Simulation summary

formula	symmetry	method	result
CeNCl	No. 166	r²SCAN+rVV10	theoretical single-layer band gap 1.22 eV; theoretical lowest single-layer direct bandgap 1.27 eV
TiV2Se6	C2/m	r²SCAN+rVV10	theoretical single-layer band gap 0.00 eV
Ca2ZnO2Br2	No. 139	HSE06 hybrid DFT	theoretical single-layer band gap 3.61 eV
NiP2S6	No. 5	r²SCAN+rVV10	theoretical single-layer band gap 0.58 eV; theoretical lowest single-layer direct bandgap 0.75 eV
PbGeS3	No. 14	r²SCAN+rVV10	theoretical single-layer band gap 2.65 eV; theoretical monolayer band gap with spin-orbit coupling 2.38 eV
ZnMn3O7·3H2O	R-3	HSE06 hybrid DFT	theoretical single-layer band gap 3.68 eV
SnP2S6	No. 146	HSE06 hybrid DFT	theoretical single-layer band gap 2.34 eV
UHIBr	No. 160	r²SCAN+rVV10	theoretical single-layer band gap 1.00 eV; theoretical lowest single-layer direct bandgap 1.02 eV; theoretical monolayer band gap with spin-orbit coupling 0.88 eV
BiAuO3	No. 62	HSE06 hybrid DFT	theoretical single-layer band gap 2.25 eV
SnS	No. 36	HSE06 hybrid DFT	theoretical single-layer band gap 2.21 eV
Ti2IBrCl2	No. 31	HSE06 hybrid DFT	theoretical single-layer band gap 2.64 eV
PbMo2O5(SeO3)2	P-1	r²SCAN+rVV10	theoretical single-layer band gap 2.86 eV; theoretical lowest single-layer direct bandgap 2.93 eV; theoretical monolayer band gap with spin-orbit coupling 2.83 eV